Simulation summary

| crystal | symmetry | method | result |
|---|---|---|---|
| ordered Mo0.25W0.75O3 | P4, no. 75 | r2SCAN | unit cell volume (16 atoms) 216.7 Å³ |
| InGaAsP | Pmn2_1, no. 31 | PBEsol | unit cell volume 191.7 Å³; number of formula units Z 2 |
| 3R-NbS2 | - | PBE+D3(BJ) | unit cell volume (hexagonal axes, 9 atoms) 166.2 Å³ |
| ordered Mg0.5Zn0.5SiSb0.5P1.5 | P1, no. 1 | N12 | unit cell volume (8 atoms) 168.4 Å³ |